Computed values

compound; space group; case; method; lowest optical-branch frequency at the BZ center (negative for an imaginary mode) [cm-1]; average high-frequency dielectric constant; directionally averaged long-wavelength refractive index
monoclinic CaV₂O₆; No. 12; -0.5% uniaxial strain along [001]; r2SCAN meta-GGA; 114.5; 3.741; 1.934